{"formula": "MoS8W3", "sg": "No. 187", "xc": "r2SCAN+rVV10", "thermal pressure at 300 K (a) [MPa/K]": 1.9, "thermal pressure at 300 K (b) [MPa/K]": 1.9, "thermal pressure at 300 K (c) [MPa/K]": 0.56}